First-principles data

[RPBE against the same mixture relaxed again] ThS [Fm-3m], compare: mixture: energy in RPBE above the mixture of its competing phases = -101 meV per atom